[DFT-r2SCAN] monoclinic V₃S₄ (trivanadium tetrasulfide) (No. 12), (1 0 0)-oriented surface, terminated by half a plane of V, with S beneath: E_surf = 1.15 J/m2
[DFT-r2SCAN] monoclinic LaMg₅Sb₉Se₉S₁₁ (No. 8), (1 0 -1)-oriented surface: E_surf = 0.14 J/m2
[DFT-r2SCAN] rhombohedral ZrCo₃ (No. 166), (01-12)-oriented surface: E_surf = 2.23 J/m2
[HSE12+SOC] monoclinic Y₂IrNi (No. 11), (1 0 0)-oriented surface, 5.2 Å thin film (remark: doubtful: it includes the strain energy of another functional's geometry): E_surf = 0.94 J/m2